Simulation summary

Q: What does DFT (r2SCAN) give for Nb2FeCo [P4/nmm]?
A: The volume of the unit cell is 118.0 Å³, the number of atoms in the cell is 8 and the volume per atom is 14.75 Å³.

Q: What does PBE0 give for 1T-hafnium ditelluride [P$\bar{3}$m1]?
A: The conventional cell volume is 99.27 Å³ and the number of atoms in the cell is 3.

Q: What does DFT (r2SCAN) give for Li$_3$Pd$_4$Be$_{16}$Al [R3m]?
A: The cell volume V (hexagonal axes, 72 atoms) is 699.8 Å³.

Task: estimate the MACE-MPA-0 (machine-learned potential) result for HfSiS$_4$ [I4$_1$/amd].
Answer: volume of the conventional unit cell 507.6 Å³ and number of formula units Z 4